DFT results

Formula  Space group  Case  experiment  Theory  Remark  Result
In$_2$WO$_3$  Cmcm  -  -  DFT-r2SCAN  -  net magnetic moment μ 0.00 Bohr magnetons per atom
monoclinic zinc metasilicate pyroxene  -  zinc self-interstitial (Zn$_{\mathrm{i}}$), Δμ at the growth limit of lowest defect ΔH$_f$  -  r2SCAN with HSE06 band edges  further charges may be stable  E$_f$(q = +2, E$_F$ = E$_{VBM}$) -4.82 eV; E$_f$(q = 0, E$_F$ = E$_{VBM}$) 4.16 eV
NaIrS$_2$  P3m1  -  -  DFT-PBEsol  doubtful  static dielectric constant 11.6
PdV2O6  C2/c  at 300 K  -  DFT-r2SCAN  -  lattice thermal conductivity κ$_L$ of an individual 100 nm crystallite along the a axis 3.6 W/(m K); κ$_L$ along b in a single 100 nm grain 2.5 W/(m K); κ$_L$ along c in a single 100 nm grain 3.7 W/(m K)
Sc$_{0.6}$Tm$_{0.4}$O$_{1.09}$N$_{0.27}$–GaN interface  -  -  -  dielectric-dependent PBE0  a learned potential made the glass; 4f levels left out  computed insulator band gap 4.366 eV
C$_{16}$H$_{28}$Cl$_6$MnN$_4$  P$\bar{1}$  -  -  r2SCAN+rVV10  -  elastic modulus c$_{24}$ -1.7 GPa; elastic modulus c$_{25}$ 1.4 GPa; elastic modulus c$_{26}$ 3.1 GPa; elastic modulus c$_{34}$ 7.2 GPa; elastic modulus c$_{35}$ 6.9 GPa; elastic modulus c$_{36}$ 3.2 GPa
C10H13NO3  P-1  -  -  r2SCAN+rVV10  -  conduction-band density-of-states effective mass 6.7 mₑ; effective conduction band density of states (300 K) 4.4e+20 cm^-3; energy offset of the second conduction band from the first 0.08 eV; effective mass of holes 4.0 mₑ; m$_h$* (DOS) 4.6 mₑ; effective density of states at the valence band edge at room temperature 2.4e+20 cm^-3
rhombohedral SbI3  R-3  -  band gap = 2.3 eV  BEEF-vdW  -  computed minimum direct energy gap 2.24 eV
Sc$_2$Rh$_4$Pt$_2$B  I4/mmm  -  -  DFT-r2SCAN  -  boron 2p occupation number per atom 2.5; occupied B 2p band centre relative to E$_F$ -5.11 eV
arsenic(III) selenide  Pnma  arsenic self-interstitial (As$_{\mathrm{i}}$)  -  DFT-HSE06  The perfect crystal gains by a distortion that a defect or a carrier set off in another calculation, so it is probably unstable at 0 K, and these numbers are for the undistorted form  E(3+/+) - E$_{VBM}$ 1.01 eV; E$_{CBM}$ - E(3+/+) 0.27 eV
C7H8N4S  P21  at 1 GPa  -  HSE06+D3  -  computed lowest direct band-gap energy E$_{dir}$ 3.830 eV
MnSbO$_4$  Cmmm  temp. 300 K  -  r2SCAN+U  -  κ$_{ph}$ 38 W/(m K); lattice thermal conductivity without isotope scattering 38 W/(m K); polycrystalline lattice thermal conductivity (100 nm grain size) 21 W/(m K); lattice thermal diffusivity (D$_{lat}$) 14 mm²/s; constant-volume heat capacity 2.64 MJ/(m³ K); anharmonic phonon linewidth as a percentage of phonon frequency (weighted by heat capacity) 0.77
Mg$_4$Zn$_2$In  R$\bar{3}$m  -  -  DFT-r2SCAN  -  Mg–Zn nearest-neighbor distance 2.74 angstrom; Mg–In nearest-neighbor distance 2.98 angstrom
ordered Ga$_{0.75}$Al$_{0.25}$N  Pmn2$_1$  -  Ga0.75Al0.25N (alloy): optical gap = 4.2 eV (film, nanostructure, 10 K, approximate absorption edge, waveguide layer in GaN quantum dot heterostructure, photoluminescence excitation)  DFT-HSE06  -  computed bandgap 3.82 eV
Na3Ca2TaO6  Fddd  -  -  DFT-r2SCAN  -  incompressibility 93 GPa
Zr$_3$Pt$_3$Al$_2$Ga  Amm2  -  -  WC  -  computed bandgap 0.00 eV
NaBi2FeO6  R3  -  -  r2SCAN+U  -  largest site-resolved magnetic moment 3.97 Bohr magnetons; μ_0M_s 0.00 T; energy advantage of parallel spin alignment over the best alternative arrangement -3 meV per magnetic atom
Ag$_8$CuSn$_3$  P3m1  -  -  DFT-r2SCAN  doubtful  density of states within about 0.4 eV of the Fermi energy 0.343 states/eV per atom
Sr2CuO2I2  I4/mmm  at 300 K  -  r2SCAN+rVV10  -  frequency at which the normalised accumulated lattice thermal conductivity for 100 nm crystallites reaches 50% 62 cm⁻¹; frequency at which the normalised accumulated lattice thermal conductivity for 100 nm crystallites reaches 90% 225 cm⁻¹
W₂MoMnB₄  Pmm2  -  -  r2SCAN + spin-orbit coupling  -  spin-only saturation magnetization μ₀M_s 0.39 T
Ca$_3$Mg$_4$Ga$_4$  Immm  -  -  DFT-r2SCAN  -  bare Drude plasma energy 3.91 eV; lowest unscreened intraband plasma energy over electric-field directions 3.46 eV; lowest plasmon energy 12.13 eV; total solar absorptance of an opaque surface 39 %; daylight transmission at 10 nm thickness 17 %; hyperbolic bandwidth 0.00 eV
NdDy$_3$S$_6$  P2$_1$/m  -  -  DFT-r2SCAN  -  Dy–S nearest-neighbor distance 2.66 angstrom; Nd–S nearest-neighbor distance 2.90 angstrom
GeAsSe(001) with a Zr$_3$AlN(021) overlayer  -  -  -  r2SCAN+rVV10  this method failed a lab check: work of separation  ideal work of separation 2.45 J m⁻²
Be$_2$PtBr$_8$  C2/m  -  -  r2SCAN+rVV10  -  effective mass of electrons 16.00 mₑ